r²SCAN+rVV10 gives CuAl2PS2 [I-4m2] a magnetic moment of 0.00 μB/formula unit.
PBE predicts that Co2NiCu [No. 12] (remark: another spin order may be lower) has a magnetic moment of 3.75 μB/formula unit.
r²SCAN+rVV10 gives InAl2Sb3 [Cmc21] a magnetic moment of 0.00 μB/formula unit.
r²SCAN predicts that Ca2Fe2C3 [C2/m] has a magnetic moment of 0.00 μB/formula unit.
PBEsol+SOC predicts that TaVPt6 [No. 65] (remark: another spin order may be lower) has a magnetic moment of 0.67 μB/formula unit.
r²SCAN+U predicts that zinc manganese oxide (ZnMn2O4) [No. 88] has a magnetic moment of 0.00 μB/formula unit.
r²SCAN predicts that Ga8Te [No. 139] has a magnetic moment of 0.00 μB/formula unit.
rVV10 predicts that CrSi2 [P4/mmm] (remark: not the ground state) has a magnetic moment of 1.48 μB/formula unit.
PBEsol gives ScGaSi [No. 63] a magnetic moment of 0.00 μB/formula unit.
PBE+U gives YFe3Ni4O12 [No. 204] (remark: another spin order may be lower) a magnetic moment of 5.0 μB/formula unit.
r²SCAN+rVV10 gives TiNb4Se8 [P63/mmc] a magnetic moment of 0.3 μB/formula unit.
r²SCAN+rVV10 predicts that CuCdCl4 [No. 15] has a magnetic moment of 0.00 μB/formula unit.